Hf4Bi3Te (Pmmn) was studied in r2SCAN+rVV10, where its unit cell volume (Z = 2) equals 411.5 Å³ and its volume per atom equals 25.72 Å³.